According to r2SCAN+rVV10, BaP2S6 (C2/c) has an average Bader volume of Ba of 28.9 Å³, an average Bader volume of P of 10.2 Å³ and an average Bader volume of S of 29.9 Å³. At the r2SCAN+rVV10 level, SrRhBi2 intermetallic (P4/nmm) shows an average Bader volume of Sr of 19.5 Å³, an average Bader volume of Rh of 21.9 Å³ and an average Bader volume of Bi of 34.6 Å³. At the r²SCAN level, YSc2Pd4In intermetallic (R-3m) shows an average Bader volume of Y of 14.2 Å³, an average Bader volume of Sc of 11.1 Å³, an average Bader volume of Pd of 23.4 Å³ and an average Bader volume of In of 18.6 Å³. At the r²SCAN level, Sc2Ir2Zn intermetallic (C2/c) shows an average Bader volume of Sc of 11.0 Å³, an average Bader volume of Ir of 25.6 Å³ and an average Bader volume of Zn of 15.5 Å³. At the r²SCAN level, LaMn2C2 (Fddd) shows an average Bader volume of La of 19.7 Å³, an average Bader volume of Mn of 10.1 Å³ and an average Bader volume of C of 12.7 Å³. According to r2SCAN+U, BaNiMo2O8 (barium nickel molybdenum oxide) (R-3) has an average Bader volume of Ba of 24.5 Å³, an average Bader volume of Ni of 8.6 Å³, an average Bader volume of Mo of 10.6 Å³ and an average Bader volume of O of 14.5 Å³. According to r²SCAN, Nb4GeC2As (P-6m2) has an average Bader volume of Nb of 12.7 Å³, an average Bader volume of Ge of 20.1 Å³, an average Bader volume of C of 11.9 Å³ and an average Bader volume of As of 20.1 Å³. According to r²SCAN, Ca3Ag4Al7 intermetallic (C2/m) has an average Bader volume of Ca of 14.0 Å³, an average Bader volume of Ag of 29.5 Å³ and an average Bader volume of Al of 17.1 Å³. According to r²SCAN, CoNi8Cu2 intermetallic (C2/m) has an average Bader volume of Co of 10.2 Å³, an average Bader volume of Ni of 10.7 Å³ and an average Bader volume of Cu of 10.7 Å³. According to r²SCAN, ScFe4As12 (scandium iron arsenide) (Im-3) has an average Bader volume of Sc of 12.2 Å³, an average Bader volume of Fe of 11.0 Å³ and an average Bader volume of As of 18.8 Å³. According to r²SCAN, LaGaF6 (lanthanum gallium fluoride) (R-3m) has an average Bader volume of La of 17.4 Å³, an average Bader volume of Ga of 6.3 Å³ and an average Bader volume of F of 12.1 Å³. At the r²SCAN level, Y4Mg5Sn6 intermetallic (Cmc2_1) shows an average Bader volume of Y of 18.6 Å³, an average Bader volume of Mg of 7.6 Å³ and an average Bader volume of Sn of 47.0 Å³. At the r²SCAN level, TiPd6Au2 intermetallic (Fmmm) shows an average Bader volume of Ti of 9.4 Å³, an average Bader volume of Pd of 15.7 Å³ and an average Bader volume of Au of 17.5 Å³. At the r2SCAN+rVV10 level, Cs2LiAlBi2 intermetallic (Ibam) shows an average Bader volume of Cs of 42.0 Å³, an average Bader volume of Li of 4.5 Å³, an average Bader volume of Al of 13.8 Å³ and an average Bader volume of Bi of 56.9 Å³. According to r2SCAN+rVV10, RbK2Tl2Cl5 (Immm) has an average Bader volume of Rb of 27.9 Å³, an average Bader volume of K of 21.4 Å³, an average Bader volume of Tl of 32.8 Å³ and an average Bader volume of Cl of 36.6 Å³. At the r²SCAN level, NaAg2RhF6 (sodium silver rhodium fluoride) (R-3) shows an average Bader volume of Na of 7.5 Å³, an average Bader volume of Ag of 19.2 Å³, an average Bader volume of Rh of 11.5 Å³ and an average Bader volume of F of 12.8 Å³. According to r²SCAN, Na4LiCe3S8 (sodium lithium cerium sulfide) (R-3m) has an average Bader volume of Na of 9.5 Å³, an average Bader volume of Li of 4.2 Å³, an average Bader volume of Ce of 18.8 Å³ and an average Bader volume of S of 34.1 Å³. At the r²SCAN level, BaCa2Ag4 intermetallic (Immm) shows an average Bader volume of Ba of 27.9 Å³, an average Bader volume of Ca of 16.7 Å³ and an average Bader volume of Ag of 33.8 Å³. According to r²SCAN, Sr2In3Sn intermetallic (Cm) has an average Bader volume of Sr of 21.7 Å³, an average Bader volume of In of 33.3 Å³ and an average Bader volume of Sn of 38.2 Å³. At the r²SCAN level, Y5Mg4Ag (P4/mmm) shows an average Bader volume of Y of 22.4 Å³, an average Bader volume of Mg of 30.4 Å³ and an average Bader volume of Ag of 34.8 Å³. At the r²SCAN level, La4N2S3 (C2/c) shows an average Bader volume of La of 21.6 Å³, an average Bader volume of N of 17.1 Å³ and an average Bader volume of S of 31.1 Å³. According to r²SCAN, ZrRhPt intermetallic (P6_3/mmc) has an average Bader volume of Zr of 12.1 Å³, an average Bader volume of Rh of 17.7 Å³ and an average Bader volume of Pt of 19.8 Å³. According to r2SCAN+U, CaFeCmO4 (Cmc2_1) has an average Bader volume of Ca of 11.9 Å³, an average Bader volume of Fe of 7.1 Å³, a mean atomic basin volume of curium from Bader analysis of 17.2 Å³ and an average Bader volume of O of 13.3 Å³. At the r²SCAN level, Sc6RuIn3 intermetallic (P2_1/m) shows an average Bader volume of Sc of 13.5 Å³, an average Bader volume of Ru of 33.6 Å³ and an average Bader volume of In of 33.7 Å³.